Simulation summary

crystal  symmetry  method  refractive index for light polarized along the a axis  index of refraction for b-polarized light  index of refraction for c-polarized light
orthorhombic BeHgTe2  Pna21, no. 33  r²SCAN and r²SCAN+rVV10  2.941  3.084  3.068